formula, space group, case, theory, result
triclinic NaLiBe₃O₄ (sodium lithium beryllium oxide), P-1, -, r²SCAN, density 2.84 g/cm³; energy above competing phases -21 meV/atom; cohesive energy 5.41 eV/atom
tetragonal As₃Ca₂GeRh₄, P-4m2, -, r²SCAN, plasma frequency 3.70 eV; rms Fermi velocity 5.02 ×10⁵ m/s; resistivity times mean free path 18.9 ×10⁻¹⁶ Ω m²; lowest plasma frequency 2.09 eV; highest plasma frequency 4.29 eV; resistivity times mean free path along best axis 14.0 ×10⁻¹⁶ Ω m²
tetragonal Ba₃Pd₂O₇ (barium palladium oxide), I4/mmm, -, r²SCAN, states at the Fermi level per eV per atom of its element (Ba 5d) 0.057; states at the Fermi level per eV per atom of its element (Pd 4d) 1.22; states at the Fermi level per eV per atom of its element (O 2p) 0.52
rhombohedral Ga₂In₂SeTe₃, R3m, -, SevenNet-l3i5 (machine-learned potential), elastic constant C44 23.51 GPa; Poisson's ratio (Hill average) 0.298; longitudinal speed of sound in a polycrystal 3.275 km/s; transverse speed of sound in a polycrystal 1.757 km/s; elastic Debye temperature 193.2 K
monoclinic CuMnGaS₃ (copper manganese gallium sulfide), Cm, -, r²SCAN, electron density of states mass 0.38 m_e; effective density of conduction states at 300 K 6e+18 per cm³; distance to the next conduction band of its spin 0.37 eV; hole mass 1.2 m_e; hole density of states mass 3.7 m_e; effective density of valence states at 300 K 1.8e+20 per cm³
monoclinic GeS₄Se₄Sn₃, Pm, "freestanding sheet, 2-layer stack", HSE06+D3, computed band gap 1.27 eV
trigonal BaO₆PoTi, P-31c, -, r²SCAN shifted to the HSE06 gap, onset of direct absorption at 1 per μm 3.03 eV; computed onset above band gap 0.21 eV; onset of direct absorption at 10 per μm 3.63 eV; direct absorption at 589 nm 0.00 per μm; efficiency of an ideal solar cell 0.5 μm thick by direct absorption 4.3 %
trigonal RbBiZnF₆ (rubidium bismuth zinc fluoride), P-31c, -, r²SCAN, energy above hull 82 meV/atom; cohesive energy 3.73 eV/atom; density 4.57 g/cm³; formation energy with spin-orbit coupling -2.583 eV/atom
ferroelectric lithium metaniobate, -, -, r²SCAN, lattice thermal conductivity in its best direction at 300 K by the Boltzmann equation in r2SCAN 5.51 W/(m K); share of the lattice thermal conductivity in r2SCAN at 300 K that is left in grains of 50 nm 72.3 %
rhombohedral Al₃GaS₃Se₃, R3, -, GGA-PBEsol, computed band gap 1.10 eV
C8H10N4NiO6, P21/c, -, r²SCAN+rVV10, energy above hull 123 meV/atom; cohesive energy 4.92 eV/atom; density 1.95 g/cm³
tetragonal Mg₂Rh₅PdB₂ (magnesium rhodium palladium boride), P4/mbm, -, r²SCAN, states at the Fermi level per eV per atom of its element (Rh 4d) 0.83; states at the Fermi level per eV per atom of its element (Pd 4d) 1.27; states at the Fermi level per eV per atom of its element (B 2p) 0.15
tetragonal BiOPSr₄, I4mm, "(110)-oriented surface, top layer a half-occupied layer of Sr, then Sr₂BiPO, from the bulk band edges", HSE, surface ionization energy 2.53 eV
orthorhombic Ir₄Au₂B₃ (iridium gold boride), Amm2, -, r²SCAN, mean Bader basin volume (Ir) 15.3 Å³; mean Bader basin volume (Au) 17.1 Å³; mean Bader basin volume (B) 6.0 Å³
AlAsO4, P3121, "Cl on O's site, site 6c at 0.12 0.71 0.79", r²SCAN with HSE06 band edges, transition level above valence band (+1/-1) 4.20 eV; transition level below conduction band (+1/-1) 2.09 eV
monoclinic AlBH₅NO₉P₂, P2₁/c, -, HSE, computed band gap 7.30 eV